Calculated properties

At the PET-OMAD-S (machine-learned potential) level, AlB2-type TiB2 (P6/mmm) shows a cell volume (Z = 1) of 25.12 Å³.